Computed values

C2GeSi7 in Imm2 by r2SCAN -> unit cell volume 321.7 Å³, number of atoms in the cell 20
Ba2MgMoO6 in Fm-3m by MACE-MPA-0 (machine-learned potential) -> unit cell volume (Z = 4) 551.7 Å³
AgCuV2O4 in P-6m2 by HSE06 (remark: doubtful: it relaxed to a cell whose proportions differ from the given one's by over 8%) -> unit cell volume (Z = 1) 95.51 Å³, volume per atom 11.94 Å³
LuAg4 in I4/m by r2SCAN -> unit cell volume (Z = 2) 186.1 Å³
Mg2InTaO6 in R3 by r2SCAN -> unit cell volume (hexagonal axes, 30 atoms) 336.0 Å³
alpha-PbO2-type germanium dioxide in Pbcn by r2SCAN -> unit cell volume (Z = 4) 109.5 Å³
Cs2Cd6Te7 in P-3 by r2SCAN+rVV10 -> unit cell volume 520.9 Å³, number of formula units Z 1, volume per atom 34.73 Å³
VB2 in R-3m by BEEF-vdW -> unit cell volume (hexagonal axes, 18 atoms) 150.5 Å³